{"compound": "Ca₃Ni₂Sb₄Zn₂", "space_group": "P3̄m1", "method": "r2SCAN meta-GGA", "formation enthalpy [eV atom⁻¹]": -0.63}
{"compound": "BaCaAuP", "space_group": "F-43m", "method": "r2SCAN meta-GGA", "formation enthalpy [eV atom⁻¹]": -0.98}
{"compound": "La₃LuSe₆", "space_group": "Pnnm", "method": "RPBE", "formation enthalpy [eV atom⁻¹]": -1.92}
{"compound": "cubic perovskite Cl₃MnTl", "space_group": "Pm3̄m", "method": "optB88-vdW", "formation enthalpy [eV atom⁻¹]": -1.30}
{"compound": "C₂F₂O₆Rb₅Tl", "space_group": "Pm", "method": "SevenNet-l3i5 (machine-learned potential)", "formation enthalpy [eV atom⁻¹]": -1.87}
{"compound": "S₅Te₃Zn₈", "space_group": "Cm", "method": "r2SCAN meta-GGA", "formation enthalpy [eV atom⁻¹]": -0.77}
{"compound": "O₆Os₂Sr", "space_group": "P3̄1m", "method": "GGA-PBEsol", "formation enthalpy [eV atom⁻¹]": -1.53}
{"compound": "Be₂SnTe₅Zn₂", "space_group": "Imm2", "method": "optB88-vdW", "formation enthalpy [eV atom⁻¹]": -0.32}
{"compound": "AlF3", "space_group": "Pm-3m", "expt.": "AlF3 (R-3c): formation enthalpy = -1504 kJ/mol (298 K)", "method": "r2SCAN meta-GGA", "formation enthalpy [eV atom⁻¹]": -3.86}
{"compound": "ILaO₄Sc₂", "space_group": "P4/mmm", "method": "SCAN", "remark": "doubtful: the cell isn't fully relaxed", "formation enthalpy [eV atom⁻¹]": -3.37}
{"compound": "H₆O₁₂P₃Sc", "space_group": "R3c", "method": "r2SCAN+rVV10", "formation enthalpy [eV atom⁻¹]": -2.06}
{"compound": "Ga₂Pt₂ScZn₂", "space_group": "R3̄m", "method": "HSE06 hybrid DFT", "remark": "doubtful: it includes the strain energy of another functional's geometry", "formation enthalpy [eV atom⁻¹]": -0.83}
{"compound": "Br₂FTl₃", "space_group": "Immm", "method": "r2SCAN meta-GGA", "formation enthalpy [eV atom⁻¹]": -1.27}
{"compound": "Be₂Hg₅Te₇", "space_group": "R3m", "method": "GGA-PBEsol", "formation enthalpy [eV atom⁻¹]": -0.13}
{"compound": "MoO₂Si", "space_group": "P3m1", "method": "RPA@r2SCAN", "formation enthalpy [eV atom⁻¹]": -1.20}
{"compound": "NaO₄RbZn₃", "space_group": "Cm", "method": "DFT-LDA", "remark": "doubtful: it includes the strain energy of another functional's geometry", "formation enthalpy [eV atom⁻¹]": -1.81}
{"compound": "Br₂ORu", "space_group": "Immm", "method": "r2SCAN+rVV10", "formation enthalpy [eV atom⁻¹]": -0.71}
{"compound": "GeHInSr", "space_group": "P3m1", "method": "GGA-PBEsol", "formation enthalpy [eV atom⁻¹]": -0.43}
{"compound": "C₂Fe₂Ge₂HoMn₂Sm", "space_group": "Cm", "method": "r2SCAN meta-GGA", "formation enthalpy [eV atom⁻¹]": -0.40}
{"compound": "Lu2S2Te", "space_group": "Immm", "method": "r2SCAN meta-GGA", "formation enthalpy [eV atom⁻¹]": -2.09}
{"compound": "AlPd₂", "space_group": "Pnma", "method": "GGA-PBE", "formation enthalpy [eV atom⁻¹]": -0.82}
{"compound": "Nb₃S₃Se", "space_group": "P2₁/m", "method": "r2SCAN meta-GGA", "formation enthalpy [eV atom⁻¹]": -1.24}
{"compound": "Nb₅Sn", "space_group": "Cmmm", "method": "r2SCAN+D3(BJ)", "formation enthalpy [eV atom⁻¹]": -0.14}
{"compound": "F₈H₂RuTl", "space_group": "C2/m", "method": "r2SCAN+rVV10", "formation enthalpy [eV atom⁻¹]": -1.92}
{"compound": "IrCu5", "space_group": "R32", "method": "OFR2", "formation enthalpy [eV atom⁻¹]": 0.08}
{"compound": "Ni₂O₈Se₃", "space_group": "C2/c", "method": "r2SCAN+U", "formation enthalpy [eV atom⁻¹]": -1.01}
{"compound": "OScY₂Zr", "space_group": "P4/mmm", "method": "r2SCAN meta-GGA", "formation enthalpy [eV atom⁻¹]": -1.19}
{"compound": "BBaS₃", "space_group": "P1", "method": "r2SCAN+rVV10", "formation enthalpy [eV atom⁻¹]": -1.24}
{"compound": "AsI₅Rb₂", "space_group": "I4mm", "method": "r2SCAN+rVV10", "formation enthalpy [eV atom⁻¹]": -0.94}
{"compound": "AsCuO₃", "space_group": "R3̄", "method": "r2SCAN+D4", "formation enthalpy [eV atom⁻¹]": -1.00}
{"compound": "Al₃Hg₂Ir₄", "space_group": "I4/mmm", "method": "r2SCAN meta-GGA", "formation enthalpy [eV atom⁻¹]": -0.58}
{"compound": "C2H6SeSCl2", "space_group": "P21", "method": "r2SCAN+rVV10", "formation enthalpy [eV atom⁻¹]": -0.27}